- Ag3Zn (Pmmn): DFT-r2SCAN number of electrons in occupied 4d states per Ag atom 9.9, band center ε_4d − E_F of occupied Ag states -5.03 eV, number of electrons in occupied 3d states per Zn atom 10, band center ε_3d − E_F of occupied Zn states -7.69 eV
- CoTa2O6 (P321, trigonal): r²SCAN+U number of electrons in occupied 3d states per Co atom 7.2, Co 3d-band center vs. VBM (occupied states) -2.41 eV, number of electrons in occupied 5d states per Ta atom 2.3, Ta 5d-band center vs. VBM (occupied states) -4.51 eV, number of electrons in occupied 2p states per O atom 5.0, O 2p-band center vs. VBM (occupied states) -3.25 eV
- pyrochlore Ce2Zr2O7: r²SCAN+U number of electrons in occupied 5d states per Ce atom 1.1, Ce 5d-band center vs. VBM (occupied states) -4.92 eV, number of electrons in occupied 4f states per Ce atom 1.2, Ce 4f-band center vs. VBM (occupied states) -0.42 eV, number of electrons in occupied 4d states per Zr atom 1.7, Zr 4d-band center vs. VBM (occupied states) -5.30 eV
- pyroxene CaMnGe2O6: r²SCAN+U number of electrons in occupied 2p states per O atom 5.1, O 2p-band center vs. VBM (occupied states) -4.12 eV
- AgHf4S8 (F-43m, cubic): DFT-r2SCAN number of electrons in occupied 4d states per Ag atom 9.8, band center ε_4d − E_F of occupied Ag states -4.67 eV, number of electrons in occupied 5d states per Hf atom 2.6, number of electrons in occupied 3p states per S atom 4.6, band center ε_3p − E_F of occupied S states -4.36 eV
- Fe3(HPO4)4·4H2O (P21/c): r²SCAN+U number of electrons in occupied 3d states per Fe atom 5.8, Fe 3d-band center vs. VBM (occupied states) -5.76 eV, number of electrons in occupied 1s states per H atom 0.4, H 1s-band center vs. VBM (occupied states) -8.67 eV, number of electrons in occupied 3p states per P atom 1.1, P 3p-band center vs. VBM (occupied states) -6.74 eV
- Ca2LuRuO6 (P21/c): DFT-r2SCAN number of electrons in occupied 5d states per Lu atom 1.3, Lu 5d-band center vs. VBM (occupied states) -3.21 eV, number of electrons in occupied 4f states per Lu atom 14, Lu 4f-band center vs. VBM (occupied states) -2.11 eV, number of electrons in occupied 4d states per Ru atom 5.5, Ru 4d-band center vs. VBM (occupied states) -4.17 eV
- TlCr5Se8 (C2/m): DFT-r2SCAN number of electrons in occupied 6s states per Tl atom 1.9, Tl 6s-band center vs. VBM (occupied states) -5.41 eV, number of electrons in occupied 6p states per Tl atom 0.8, number of electrons in occupied 3d states per Cr atom 4.7, Cr 3d-band center vs. VBM (occupied states) -2.36 eV, number of electrons in occupied 4p states per Se atom 4.6
- C16H16N4O4 (P-1, triclinic): r²SCAN+rVV10 number of electrons in occupied 2p states per N atom 4.0, N 2p-band center vs. VBM (occupied states) -5.21 eV
- TlInNpCl6 (P42nm, tetragonal): r²SCAN+U number of electrons in occupied 6d states per Np atom 2.1, number of electrons in occupied 5f states per Np atom 3.8, Np 5f-band center vs. VBM (occupied states) -1.79 eV, number of electrons in occupied 3p states per Cl atom 5.3, Cl 3p-band center vs. VBM (occupied states) -2.64 eV
- C15 UAl2: DFT-r2SCAN number of electrons in occupied 6d states per U atom 2.8, band center ε_6d − E_F of occupied U states -2.32 eV, number of electrons in occupied 5f states per U atom 3.0, band center ε_5f − E_F of occupied U states -0.37 eV, number of electrons in occupied 3p states per Al atom 1.9, band center ε_3p − E_F of occupied Al states -3.09 eV
- Sr2RuSbO6 (P21/c, monoclinic): DFT-r2SCAN number of electrons in occupied 4d states per Ru atom 6.3, Ru 4d-band center vs. VBM (occupied states) -2.47 eV, number of electrons in occupied 5s states per Sb atom 0.7, Sb 5s-band center vs. VBM (occupied states) -10.01 eV, number of electrons in occupied 5p states per Sb atom 1.1, Sb 5p-band center vs. VBM (occupied states) -6.75 eV
- ordered ZrGa0.75Al0.25 (Pmm2, orthorhombic): DFT-r2SCAN number of electrons in occupied 4d states per Zr atom 3.0, band center ε_4d − E_F of occupied Zr states -1.44 eV, number of electrons in occupied 4s states per Ga atom 1.1, band center ε_4s − E_F of occupied Ga states -6.57 eV, number of electrons in occupied 4p states per Ga atom 2.4, band center ε_4p − E_F of occupied Ga states -2.28 eV
- Th3B2C3 (P2/m, monoclinic): DFT-r2SCAN number of electrons in occupied 6d states per Th atom 2.3, number of electrons in occupied 5f states per Th atom 0.5, band center ε_5f − E_F of occupied Th states -1.89 eV, number of electrons in occupied 2p states per B atom 2.3, number of electrons in occupied 2p states per C atom 3.2, band center ε_2p − E_F of occupied C states -2.47 eV
- Zr5Ga2Sb (I4/mcm, tetragonal): DFT-r2SCAN number of electrons in occupied 5s states per Sb atom 1.4, band center ε_5s − E_F of occupied Sb states -10.20 eV, number of electrons in occupied 5p states per Sb atom 3.6, band center ε_5p − E_F of occupied Sb states -3.55 eV
- Nb2MnRu (Fm-3m, cubic): DFT-r2SCAN number of electrons in occupied 4d states per Nb atom 4.2, band center ε_4d − E_F of occupied Nb states -2.98 eV, number of electrons in occupied 3d states per Mn atom 5.9, band center ε_3d − E_F of occupied Mn states -1.88 eV, number of electrons in occupied 4d states per Ru atom 7.2, band center ε_4d − E_F of occupied Ru states -3.55 eV